Computed values

| compound | symmetry | theory | result |
|---|---|---|---|
| Zr2Mn3Ir | R-3m | r2SCAN meta-GGA | unit cell volume (hexagonal axes) 294.5 Å³; number of atoms in the cell 18 |
| Pt2AgAu5 | I4/mmm, no. 139 | HSE06 hybrid DFT | unit cell volume (16 atoms) 270.0 Å³ |